arsenic(III) iodide in #148
functional: LDA
cell volume (hexagonal axes): 820.6 Å³
number of formula units Z: 6

Au4InBi in #63
functional: r²SCAN
cell volume (24 atoms): 506.6 Å³

Hf4Si2AsPTe4 in #121
functional: r²SCAN+D3(BJ)
cell volume (24 atoms): 537.2 Å³
volume per atom: 22.38 Å³

VHfS3Se in #156
functional: r²SCAN+D3(BJ)
cell volume: 124.8 Å³
number of atoms in the cell: 6

indium vanadate in #88
functional: GGA-PBEsol
cell volume (24 atoms): 262.1 Å³

BaZnSnF6 in P3
functional: r²SCAN
cell volume: 134.6 Å³
number of formula units Z: 1

W2In2PC in #38
functional: PBE+D3(BJ)
cell volume (Z = 2): 199.7 Å³
volume per atom: 16.64 Å³

Ti2Ge in P-62m
functional: SevenNet-l3i5 (machine-learned potential)
cell volume: 148.3 Å³
number of atoms in the cell: 9

FeRh2Pd in #123
functional: r²SCAN
cell volume: 55.00 Å³
number of formula units Z: 1
volume per atom: 13.75 Å³

Cd3NCl2I in Pm
functional: vdW-DF3-opt2
cell volume (7 atoms): 188.4 Å³

CaTiN2 in Pna21
functional: r²SCAN
cell volume: 234.6 Å³
number of atoms in the cell: 16

Ba3LaY2Cu6O14 in #42
functional: r²SCAN
cell volume: 1363 Å³
number of formula units Z: 4
volume per atom: 13.11 Å³